DFT results

Crystal, Symmetry, System, Method, Result
AgPb₃Br₆Cl₂, "C2/m, #12", -, HSE06, calculated spin-resolved band gap (one channel) 3.64 eV
ScCuZn, "P6̄2m, #189", -, r2SCAN, λ_dip (reflectance) 660 nm; dip reflectivity R_dip 50 %
Sn₂TiO₄, "P4₂/mbc, #135", "Mo dopant on a Sn site, 1 of 8 replaced", r2SCAN, length of lattice vector c 5.949 angstrom; average nearest-neighbor distance at the 3-coordinate dopant site 1.962 angstrom; relative change in mean atomic volume -1.633 %
SrAuIn₂Ge, "I4mm, #107", "Hf dopant on a Sr site, 1 of 5 replaced", PET-OMat-S (machine-learned potential), substitutional energy 3.26 eV
NbRhP, "P6̄2m, #189", -, r2SCAN, mean interband ε″ (800–2500 nm) 41
MgO, "P3m1, #156", -, SevenNet-0 (machine-learned potential), lowest zone-centre optic mode frequency (negative when imaginary) 92.67 cm-1
Gd2ReO5, P4/n, -, r2SCAN, conduction-band effective mass parallel to the ab plane 0.94 m0; electron effective mass along the c axis 2.2 m0
Co2Si, Pnma, -, r2SCAN, Co 3d contribution to N(EF) in states per eV per Co atom 0.59; Si 3p contribution to N(EF) in states per eV per Si atom 0.13
CuSbTeO₆, "P3̄1c, #163", -, r2SCAN+U, real part of the dielectric constant at a wavelength of 633 nm 4.6; ε″(633 nm) 1.7
K₂PtC₂, "P3̄m1, #164", for T = 300 K, r2SCAN, phonon frequency below which 50% of the heat is carried for a grain size of 100 nm 72 cm-1; phonon frequency below which 90% of the heat is carried for a grain size of 100 nm 455 cm-1
LaMg₇Zn₅, "Imm2, #44", -, r2SCAN, shear modulus 40.5 GPa; modulus of elasticity 97.7 GPa; Poisson's ratio 0.20; density ρ 4.16 g/cm3; bulk modulus B 55.1 GPa; Ranganathan–Ostoja-Starzewski anisotropy index 0.12
Tl2HfSb2O6, C2/m, -, r2SCAN+rVV10, average partial charge on thallium by Bader partitioning 0.70 e; average partial charge on hafnium by Bader partitioning 2.76 e; average partial charge on antimony by Bader partitioning 1.83 e; average partial charge on oxygen by Bader partitioning -1.30 e
Cu₂MnSnSe₃S, "Cm, #8", -, r2SCAN, valence-band hole effective mass at an angle of 9° to c 0.69 m0; hole eff. mass (b direction) 1.4 m0; hole mass 9° off the bc-plane normal 1.9 m0
CoAsS, Pmn21, "interstitial H, in the growth that favours it most", r2SCAN with HSE06 band edges, formation energy with the Fermi level at midgap 2.01 eV
BaAg₂SiF₈, "P2/m, #10", -, HSE06, electronic contribution to the dielectric constant 2.28; RI 1.51; Δn 0.025; reflectance R (hν < Eg) 0.041; electronic part of the polarisability (αel) 12.7 Å³ per formula unit
HfIr₂Pt, "P4/mmm, #123", -, r2SCAN, mean interband ε″ (800–2500 nm) 25
In3GaAs3P, Cm, -, PBEsol, reflectivity at 589 nm 41.94 %; real refractive index (589 nm) 3.959; k (589 nm) 1.638; real refractive index (193 nm) 1.011; k (193 nm) 2.396
Na₂ZrSeO₆, "R3̄, #148", (0001)-plane biaxial strain: +1%, PBEsol, ΔE vs. the undeformed cell 1.815 meV per atom; mean in-plane stress (negative in compression) 2.920 GPa
Ca₃NiSn₄, "Pmmn, #59", -, r2SCAN, interband contribution to ε2 at 3 eV 13; interband contribution to ε2 at 5 eV 6.6
MgAuCu₂, "I4/mmm, #139", -, PBEsol, lowest zone-centre optic mode frequency (negative when imaginary) 129.7 cm-1; phonon-limited basal-plane resistivity at 300 K 4.217 μΩ cm; phonon-limited electrical resistivity ρc at 300 K 3.678 μΩ cm; λep 0.218; conduction-electron mean free path at 300 K 21.37 nm
Cr/6H-SiC(0001̄) contact, -, -, r2SCAN, interface energy per unit area 2.48 J m⁻²
Ba₂Ca₂Al₁₅, "R3̄m, #166", (011̄2)-oriented surface, PBEsol, vacuum work function 3.36 eV
tetradymite (Bi₂Te₂S), -, for T = 600 K, r2SCAN+rVV10, lattice contribution to the thermal conductivity 1.0 W/(m·K); κL (isotopically pure) 1.0 W/(m·K); lattice thermal conductivity at a grain size of 100 nm 0.81 W/(m·K); lattice thermal diffusivity 0.79 mm²/s; constant-volume heat capacity 1.29 MJ/(m³ K); heat-capacity-weighted phonon–phonon linewidth in per cent of frequency 7.1
Zn₃WN₄, "I4̄2m, #121", for T = 600 K, r2SCAN, lattice thermal conductivity κL in the a direction 18 W/(m·K); lattice thermal conductivity along the b axis 18 W/(m·K); c-axis lattice thermal conductivity 19 W/(m·K)